Simulation summary

orthorhombic calcium stannate (010) deposited on strontium titanate (100); r2SCAN+rVV10; ideal work of separation: 2.99 J m-2; shortest nearest-neighbor distance across the interface: 1.93 Å; interface dipole potential step ΔV: -1.87 eV
LuMg(100) deposited on monoclinic HZO(001) [ferroelectric hafnia (100)]; r2SCAN+rVV10 (remark: this method failed a lab check: work of separation); ideal work of separation: 3.35 J m-2
magnesium selenide (100) deposited on trigonal praseodymium(III) oxide (0001); r2SCAN+rVV10; ideal work of separation: 0.922 J m-2; shortest nearest-neighbor distance across the interface: 1.95 Å; interface dipole potential step ΔV: 0.440 eV
copper(111) deposited on hafnium diselenide (0001); r2SCAN+rVV10 (remark: this method failed a lab check: work of separation); ideal work of separation: 0.887 J m-2
FeAl₆(001) deposited on aluminum niobate (001); r2SCAN+rVV10 (remark: this method failed a lab check: work of separation); ideal work of separation: 1.05 J m-2
platinum tetrafluoride (010) deposited on Sr₃Ti₂O₇(001); r2SCAN+rVV10; ideal work of separation: 1.24 J m-2; shortest nearest-neighbor distance across the interface: 2.52 Å; interface dipole potential step ΔV: 5.57 eV
Sn(100) on BeAl2O4(100) (olivine structure); r2SCAN+rVV10 (remark: this method failed a lab check: a work of adhesion's change between two substrates); ideal work of separation: 0.870 J m-2; work of adhesion W_ad (at most 2γ_metal): 0.870 J m-2; equilibrium wetting angle θ_eq: 62.3 deg
P-31c Ti6O(0001) on F-43m BN(111)B; r2SCAN+rVV10 (remark: this method failed a lab check: work of separation); ideal work of separation: 4.57 J m-2
platinum diselenide (0001) deposited on SiGe(110); r2SCAN+rVV10 (remark: this method failed a lab check: work of separation); ideal work of separation: 0.58 J m-2
LiPb(10-11) deposited on Bi₂Se₃O₁₀(11-1); r2SCAN+rVV10 (remark: this method failed a lab check: work of separation); ideal work of separation: 1.74 J m-2
cubic germanium telluride (100) deposited on lead tetrafluoride (001); r2SCAN+rVV10; ideal work of separation: 1.30 J m-2; shortest nearest-neighbor distance across the interface: 1.81 Å; interface dipole potential step ΔV: -3.89 eV
CaAgAs(0001) deposited on indium monoselenide (0001) [P-6m2]; r2SCAN+rVV10; ideal work of separation: 0.437 J m-2; shortest nearest-neighbor distance across the interface: 3.06 Å